We ran r2SCAN+rVV10 on amorphous Si78P12La10 oxide (remark: a learned potential made the glass; this method failed its lab check; its conductivities tend to be low) and found that its Allen-Feldman thermal conductivity at 600 K is 0.909 W/m·K.
When glassy 78.6La2O3·21.4SiO2 is calculated with r2SCAN+rVV10 (remark: a learned potential made the glass; this method failed its lab check; its conductivities tend to be low), the Allen-Feldman thermal conductivity at 600 K is 0.768 W/m·K.
When amorphous Bi34Ti7Te59 oxide is calculated with r2SCAN+rVV10 (remark: a learned potential made the glass; this method failed its lab check; its conductivities tend to be low), the Allen-Feldman thermal conductivity at 100 K is 0.286 W/m·K, the Allen-Feldman thermal conductivity at 150 K is 0.365 W/m·K, the Allen-Feldman thermal conductivity at 200 K is 0.421 W/m·K, the Allen-Feldman thermal conductivity at 250 K is 0.460 W/m·K, the Allen-Feldman thermal conductivity at 400 K is 0.525 W/m·K and the Allen-Feldman thermal conductivity at 500 K is 0.545 W/m·K.
We ran r2SCAN+rVV10 on amorphous Si12Te88 (remark: a learned potential made the glass; this method failed its lab check; its conductivities tend to be low) and found that its Allen-Feldman thermal conductivity at 600 K is 0.121 W/m·K.
We ran r2SCAN+rVV10 on amorphous C60H23Si9O8 at 2.259 g/cm³ (remark: a learned potential made the glass; this method failed its lab check; its conductivities tend to be low) and found that its Allen-Feldman thermal conductivity at 600 K is 1.52 W/m·K.
We ran r2SCAN+rVV10 on glassy 58HfO2·29SiO2·13TiO2 (remark: a learned potential made the glass; this method failed its lab check; its conductivities tend to be low) and found that its Allen-Feldman thermal conductivity at 100 K is 0.344 W/m·K, its Allen-Feldman thermal conductivity at 150 K is 0.474 W/m·K, its Allen-Feldman thermal conductivity at 200 K is 0.572 W/m·K, its Allen-Feldman thermal conductivity at 250 K is 0.645 W/m·K, its Allen-Feldman thermal conductivity at 400 K is 0.771 W/m·K and its Allen-Feldman thermal conductivity at 500 K is 0.813 W/m·K.
We ran r2SCAN+rVV10 on glassy Hf0.75Si0.25O1.556N0.296 (remark: a learned potential made the glass; this method failed its lab check; its conductivities tend to be low) and found that its Allen-Feldman thermal conductivity at 100 K is 0.356 W/m·K, its Allen-Feldman thermal conductivity at 150 K is 0.485 W/m·K, its Allen-Feldman thermal conductivity at 200 K is 0.585 W/m·K, its Allen-Feldman thermal conductivity at 250 K is 0.661 W/m·K, its Allen-Feldman thermal conductivity at 400 K is 0.791 W/m·K and its Allen-Feldman thermal conductivity at 500 K is 0.833 W/m·K.